{"formula": "ZrNiCuIn", "sg": "F-43m", "xc": "PET-OMat-S (machine-learned potential)", "remark": "without LO-TO splitting", "highest zone-center phonon [cm-1]": 193}
{"formula": "Pb3SiO", "sg": "Pm-3m", "xc": "PBEsol", "remark": "without LO-TO splitting", "highest zone-center phonon [cm-1]": 131}
{"formula": "CrGe2", "sg": "I4/mmm", "case": "with the lattice vectors of CrSi2", "xc": "SevenNet-0 (machine-learned potential)", "remark": "without LO-TO splitting", "highest zone-center phonon [cm-1]": 369}
{"formula": "SnCl3", "sg": "R-3", "xc": "PET-OMAD-S+D3(BJ) (machine-learned potential)", "remark": "without LO-TO splitting", "highest zone-center phonon [cm-1]": 372}
{"formula": "Ta3Rh5", "sg": "Cmmm", "case": "ε_biax = -0.8% in the (001) plane", "xc": "r2SCAN", "remark": "without LO-TO splitting", "highest zone-center phonon [cm-1]": 220}
{"formula": "Fe7Co3PdNi3", "sg": "P4mm", "xc": "r2SCAN", "remark": "doubtful: it relaxed to a cell whose proportions differ from the given one's by over 8%; without LO-TO splitting", "highest zone-center phonon [cm-1]": 291}
{"formula": "Rb3At2IBr3Cl3", "sg": "Cm", "xc": "PET-MAD-S 1.6+D3(BJ) (machine-learned potential)", "remark": "without LO-TO splitting", "highest zone-center phonon [cm-1]": 234}
{"formula": "Y2GeO5", "sg": "Cmc21", "case": "+2% biaxial strain in the (001) plane, other dimensions held", "xc": "PBEsol", "remark": "without LO-TO splitting", "highest zone-center phonon [cm-1]": 786}